DFT results

Formula; Symmetry; Functional; Result
Tl3TaS4; I-43m; HSEsol; unit cell volume (Z = 2) 444.3 Å³
Mn₄FeGa; C2/m; DFT (r2SCAN); "unit cell volume 159.8 Å³; number of atoms in the cell 12"
KLi2Bi; Pmmn; hybrid DFT (HSE06); "unit cell volume 231.8 Å³; number of formula units Z 2"
V₂MoFe₂Be₁₈; Fd-3m; DFT (r2SCAN); "unit cell volume (184 atoms) 1739 Å³; volume per atom 9.450 Å³"
KNaTl₂S₄; P4/mcc; DFT (r2SCAN); "unit cell volume 396.6 Å³; number of formula units Z 2"
Li₄Ca₂MgSi₂N₆; C2/m; DFT (r2SCAN); "unit cell volume 320.4 Å³; number of atoms in the cell 30; volume per atom 10.68 Å³"
C₁₆H₄₈Ge₄Al₂P₂; P-1; rVV10; "unit cell volume 716.1 Å³; number of formula units Z 1"
ScAsO₄; I4₁/a; DFT (r2SCAN); "unit cell volume 247.8 Å³; number of formula units Z 4"